DFT results

Formula	Space group	Functional	Result
monoclinic PdGeAs4	P21/c	r2SCAN meta-GGA	resistivity times mean free path along worst axis 59.1 ×10⁻¹⁶ Ω m²
monoclinic Ga2AuCa2	C2/m	r2SCAN meta-GGA	resistivity times mean free path along worst axis 35.3 ×10⁻¹⁶ Ω m²
orthorhombic Bi3Rh	Pnma	r2SCAN+rVV10	resistivity times mean free path along worst axis 29.6 ×10⁻¹⁶ Ω m²
hexagonal GaPt2Sc	P63/mmc	r2SCAN meta-GGA	resistivity times mean free path along worst axis 17.1 ×10⁻¹⁶ Ω m²
monoclinic SnRhBa	C2/m	r2SCAN meta-GGA	resistivity times mean free path along worst axis 77.3 ×10⁻¹⁶ Ω m²
tetragonal CuPtHf	I4mm	r2SCAN meta-GGA	resistivity times mean free path along worst axis 18.6 ×10⁻¹⁶ Ω m²
tetragonal Ga3AgLa	I-4m2	r2SCAN meta-GGA	resistivity times mean free path along worst axis 21.2 ×10⁻¹⁶ Ω m²
trigonal In3Ag8La	P3m1	r2SCAN meta-GGA	resistivity times mean free path along worst axis 27.8 ×10⁻¹⁶ Ω m²
La8P3Se5	R-3m	r2SCAN+rVV10	resistivity times mean free path along worst axis 29.0 ×10⁻¹⁶ Ω m²
tetragonal Sn6AcLa	P4/mmm	r2SCAN meta-GGA	resistivity times mean free path along worst axis 11.3 ×10⁻¹⁶ Ω m²
tetragonal PtIr4Sc5	P4/mmm	r2SCAN meta-GGA	resistivity times mean free path along worst axis 33.3 ×10⁻¹⁶ Ω m²
CuAgAu	P21/m	r2SCAN meta-GGA	resistivity times mean free path along worst axis 13.7 ×10⁻¹⁶ Ω m²
tetragonal Sn12AgCa3	P4/mmm	r2SCAN meta-GGA	resistivity times mean free path along worst axis 19.7 ×10⁻¹⁶ Ω m²
orthorhombic AlAg5La6	Cmmm	r2SCAN meta-GGA	resistivity times mean free path along worst axis 21.4 ×10⁻¹⁶ Ω m²
monoclinic VCrMnSe4	Cm	r2SCAN meta-GGA	resistivity times mean free path along worst axis 198 ×10⁻¹⁶ Ω m²; spin polarisation of current 100 %
orthorhombic InAu4Ca	Cmmm	r2SCAN meta-GGA	resistivity times mean free path along worst axis 15.9 ×10⁻¹⁶ Ω m²
orthorhombic InPd3Ba3	Cmcm	r2SCAN meta-GGA	resistivity times mean free path along worst axis 41.6 ×10⁻¹⁶ Ω m²
orthorhombic ZnAu5Ca6	Immm	r2SCAN meta-GGA	resistivity times mean free path along worst axis 13.2 ×10⁻¹⁶ Ω m²
CaAu4Ga4	P42/nmc	r2SCAN meta-GGA	resistivity times mean free path along worst axis 25.6 ×10⁻¹⁶ Ω m²
Ti4Ru5Zn	P4/mmm	r2SCAN meta-GGA	resistivity times mean free path along worst axis 13.6 ×10⁻¹⁶ Ω m²
orthorhombic InLa6Ge2	Immm	r2SCAN meta-GGA	resistivity times mean free path along worst axis 83.3 ×10⁻¹⁶ Ω m²; spin polarisation of current -6 %
tetragonal FeMn2Hf3	P4/mmm	r2SCAN meta-GGA	resistivity times mean free path along worst axis 56.7 ×10⁻¹⁶ Ω m²
tetragonal Sn3PtPd4Ba2	P-4m2	r2SCAN meta-GGA	resistivity times mean free path along worst axis 33.0 ×10⁻¹⁶ Ω m²
hexagonal Al3IrCa3Si2	P-62m	r2SCAN meta-GGA	resistivity times mean free path along worst axis 23.3 ×10⁻¹⁶ Ω m²
Ba3Pd4In7	C2/m	r2SCAN meta-GGA	resistivity times mean free path along worst axis 43.5 ×10⁻¹⁶ Ω m²
tetragonal CoMnTi2	P4/mmm	r2SCAN meta-GGA	resistivity times mean free path along worst axis 16.1 ×10⁻¹⁶ Ω m²; spin polarisation of current 12 %
monoclinic In3AgAc2	Cm	r2SCAN meta-GGA	resistivity times mean free path along worst axis 40.6 ×10⁻¹⁶ Ω m²
hexagonal NiLaP	P63/mmc	r2SCAN meta-GGA	resistivity times mean free path along worst axis 41.8 ×10⁻¹⁶ Ω m²
rhombohedral BiMg3Y4	R-3m	r2SCAN meta-GGA	resistivity times mean free path along worst axis 24.7 ×10⁻¹⁶ Ω m²
monoclinic Zn2AgPd8	C2/m	r2SCAN meta-GGA	resistivity times mean free path along worst axis 17.7 ×10⁻¹⁶ Ω m²
tetragonal NbHf5Si4	P4/m	r2SCAN meta-GGA	resistivity times mean free path along worst axis 16.1 ×10⁻¹⁶ Ω m²
hexagonal Ga3Au2Sc3	P-62m	r2SCAN meta-GGA	resistivity times mean free path along worst axis 24.2 ×10⁻¹⁶ Ω m²